Computed values

optPBE-vdW predicts that PtCaBa (P4/nmm) (remark: doubtful) has a density of states within about 0.2 eV of the Fermi energy of 0.508 states/eV per atom.
r2SCAN+SOC predicts that AuAg₅La₄ (Amm2) has a density of states within about 0.2 eV of the Fermi energy of 0.810 states/eV per atom.
DFT (LDA) gives NiCo₂Fe (I4̄m2) (-0.8% biaxial strain parallel to (001)) a density of states within about 0.2 eV of the Fermi energy of 1.020 states/eV per atom, a ⟨v_F⟩ of 2.730 10⁵ m/s, a DOS spin polarization near E_F of -25.98 %, a max. atomic spin moment m_s of 2.417 μB, a magnetocrystalline anisotropy energy E_MCA (positive favors an easy axis) of 0.055 meV per atom and a MCA energy density (+ easy axis, − easy plane) of 0.867 MJ/m³.
MS-PBEl gives InZnBa (P6̄m2) a density of states within about 0.2 eV of the Fermi energy of 0.652 states/eV per atom and a ⟨v_F⟩ of 3.992 10⁵ m/s.
DFT-PBEsol predicts that PbSiGe6 (I-4) (-1.5% biaxial strain in the (110) plane) has a density of states within about 0.2 eV of the Fermi energy of 0.033 states/eV per atom, an energy relative to the unstrained structure of 4.786 meV per atom and a mean in-plane normal stress in the tension-positive convention of -2.104 GPa.
DFT-HSE06 predicts that Zr₂HfY (P4/mmm) has a density of states within about 0.2 eV of the Fermi energy of 1.424 states/eV per atom, a ⟨v_F⟩ of 3.214 10⁵ m/s, a polycrystalline shear modulus in the Voigt-Reuss-Hill approximation of 28.55 GPa, a Young's modulus E in the Hill approximation of 75.96 GPa, a c11 of 94.95 GPa and a c12 of 70.22 GPa.
MVS predicts that V4N (Pm-3m) (-1% biaxial strain in the (110) plane) has a density of states within about 0.2 eV of the Fermi energy of 1.105 states/eV per atom.
DFT-PBEsol predicts that IrNaF₆ (R3̄) (remark: doubtful: it relaxed to a cell whose proportions differ from the given one's by over 8%) has a density of states within about 0.2 eV of the Fermi energy of 0.959 states/eV per atom, a DOS spin polarization near E_F of -100 %, a polycrystalline shear modulus in the Voigt-Reuss-Hill approximation of 5.44 GPa, a Young's modulus E in the Hill approximation of 11.64 GPa, a c11 of 10.43 GPa and a c12 of -3.22 GPa.
DFT-r2SCAN gives WOs3 (Pmmn) a density of states within about 0.2 eV of the Fermi energy of 0.763 states/eV per atom.
DFT (LDA) gives ZrHf₂N₂ (R3m) (at 5 GPa) a density of states within about 0.2 eV of the Fermi energy of 0.451 states/eV per atom.
DFT-PBEsol gives Ru3PdGa4 (R-3m) a density of states within about 0.2 eV of the Fermi energy of 0.329 states/eV per atom.
AM05 gives Y₃MgC (Pm3̄m) (under uniaxial strain of +3% in the [110] direction, other dimensions fixed) a density of states within about 0.2 eV of the Fermi energy of 1.374 states/eV per atom, an energy relative to the unstrained structure of 7.393 meV per atom and a σ (uniaxial, tension positive) of 3.343 GPa.
HISS gives TiSc₂N₃ (P3̄m1) a density of states within about 0.2 eV of the Fermi energy of 0.168 states/eV per atom.
SCAN gives Sc3NiAl5 (P-62m) a density of states within about 0.2 eV of the Fermi energy of 0.325 states/eV per atom.
LAK predicts that AlInO₃ (Pm3̄m) (remark: doubtful) has a density of states within about 0.2 eV of the Fermi energy of 0.219 states/eV per atom.
rVV10 gives niobium disulfide (R3m) (with the lattice vectors of NbSe₂) a density of states within about 0.2 eV of the Fermi energy of 1.136 states/eV per atom and a ⟨v_F⟩ of 1.664 10⁵ m/s.
vdW-DF2 gives CuLa (R3̄m) (with the lattice vectors of SrCu) a density of states within about 0.2 eV of the Fermi energy of 1.404 states/eV per atom.
DFT-r2SCAN gives AlWO₄ (Cmmm) (under uniaxial strain of -1.5% in the [001] direction) a density of states within about 0.2 eV of the Fermi energy of 0.158 states/eV per atom, an energy relative to the unstrained structure of 2.861 meV per atom and a σ (uniaxial, tension positive) of -6.134 GPa.
DFT-PBEsol predicts that Al₂Cu₃Mo (P4/mmm) has a density of states within about 0.2 eV of the Fermi energy of 0.191 states/eV per atom, a polycrystalline shear modulus in the Voigt-Reuss-Hill approximation of 78.34 GPa, a Young's modulus E in the Hill approximation of 202.9 GPa, a c11 of 255.8 GPa, a c12 of 106.6 GPa and a c13 of 144.6 GPa.
DFT-PBEsol predicts that a (100)-oriented surface of Co₂YSi₂ (I4/mmm) (film 9.6 angstroms in thickness) has a density of states within about 0.2 eV of the Fermi energy of 0.767 states/eV per atom.
MS1 predicts that IrGe (P213) has a density of states within about 0.2 eV of the Fermi energy of 0.153 states/eV per atom.
LDA+SOC predicts that ZnNi₄U (F4̄3m) (+1.6% biaxial strain parallel to (001)) has a density of states within about 0.2 eV of the Fermi energy of 1.241 states/eV per atom, an energy relative to the unstrained structure of 4.978 meV per atom and a mean in-plane normal stress in the tension-positive convention of 3.773 GPa.
DFT-PBEsol gives RhHf (Pmma) a density of states within about 0.2 eV of the Fermi energy of 0.816 states/eV per atom, a ⟨v_F⟩ of 4.999 10⁵ m/s, an isotropically averaged Drude plasma energy of 6.233 eV and a bulk resistivity × MFP, directional mean of 7.250 10⁻¹⁶ Ω m².
vdW-DF3-opt1 gives alpha-iron disilicide (under uniaxial strain of +2% in the [001] direction, other dimensions fixed) a density of states within about 0.2 eV of the Fermi energy of 0.418 states/eV per atom, a ⟨v_F⟩ of 2.437 10⁵ m/s, an energy relative to the unstrained structure of 6.846 meV per atom and a σ (uniaxial, tension positive) of 8.745 GPa.